Simulation summary

YCa4Se5 (I4/m) by r2SCAN+rVV10 => second-order elastic constant C16 15.4 GPa
Ga2SeS2 (I41md) by r2SCAN+rVV10 => second-order elastic constant C11 79.4 GPa, second-order elastic constant C12 14.5 GPa, second-order elastic constant C13 14.6 GPa, second-order elastic constant C33 56.1 GPa, second-order elastic constant C44 25.1 GPa, second-order elastic constant C66 13.0 GPa
In3Rh2Sc3 (P-62m) by DFT-r2SCAN => second-order elastic constant C11 166 GPa, second-order elastic constant C12 76.1 GPa, second-order elastic constant C13 78.1 GPa, second-order elastic constant C33 116 GPa, second-order elastic constant C44 51.0 GPa
Cs5S2F (C2/c) by r2SCAN+rVV10 => second-order elastic constant C46 2.1 GPa
C3H5AgOS2 (P21/c) by r2SCAN+rVV10 => second-order elastic constant C46 -1.2 GPa
ZnSe (R3m) by DFT-r2SCAN => second-order elastic constant C11 108 GPa, second-order elastic constant C12 48.8 GPa, second-order elastic constant C13 37.1 GPa, second-order elastic constant C33 125 GPa, second-order elastic constant C44 25.1 GPa, second-order elastic constant C14 3.4 GPa
Ta3TiB8 (P6/mmm) by DFT-r2SCAN => second-order elastic constant C11 649 GPa, second-order elastic constant C12 111 GPa, second-order elastic constant C13 186 GPa, second-order elastic constant C33 461 GPa, second-order elastic constant C44 244 GPa
SiSeS (Cmmm) by r2SCAN+rVV10 => second-order elastic constant C44 4.0 GPa, second-order elastic constant C55 6.4 GPa, second-order elastic constant C66 12.6 GPa
MgGe2Te3 (Immm) by r2SCAN+rVV10 => second-order elastic constant C11 105 GPa, second-order elastic constant C12 9.3 GPa, second-order elastic constant C13 49.3 GPa, second-order elastic constant C22 141 GPa, second-order elastic constant C23 10.6 GPa, second-order elastic constant C33 100 GPa
Ga4RuSc5 (P4/mmm) by DFT-r2SCAN => second-order elastic constant C11 145 GPa, second-order elastic constant C12 67.6 GPa, second-order elastic constant C13 84.2 GPa, second-order elastic constant C33 100 GPa, second-order elastic constant C44 74.8 GPa, second-order elastic constant C66 77.0 GPa
hexagonal AlPdEr by DFT-r2SCAN => second-order elastic constant C11 146 GPa, second-order elastic constant C12 72.3 GPa, second-order elastic constant C13 100 GPa, second-order elastic constant C33 129 GPa, second-order elastic constant C44 54.9 GPa
Ca2MgAl2Si3O12 (P-1) by DFT-r2SCAN => second-order elastic constant C24 -20.1 GPa, second-order elastic constant C25 -7.9 GPa, second-order elastic constant C26 7.4 GPa, second-order elastic constant C34 -12.5 GPa, second-order elastic constant C35 -12.5 GPa, second-order elastic constant C36 -1.2 GPa